Simulation summary

crystal  symmetry  case  theory  remark  result  expt.
triclinic K6B2Sb2AsP  No. 1  -  PBEsol  -  mean high-frequency relative permittivity 5.136; zero-frequency electronic refractive index (directional average) 2.266  -
orthorhombic NaSe  No. 64  -  PBEsol  doubtful  mean high-frequency relative permittivity 7.145; zero-frequency electronic refractive index (directional average) 2.673  -
Zn2SiO4-II  -  -  PBEsol+D3(BJ)  -  mean high-frequency relative permittivity 3.451; zero-frequency electronic refractive index (directional average) 1.858; birefringence Δn (ne − no) -0.021  Zn2SiO4 (willemite): refractive index = 1.691 (natural mineral); Zn2SiO4 (β): size of the birefringence = 0.009 (at 589 nm)
tetragonal CaAl2Te4  No. 125  +1% biaxial strain in the (001) plane  r²SCAN+D4  -  mean high-frequency relative permittivity 6.848; zero-frequency electronic refractive index (directional average) 2.617  -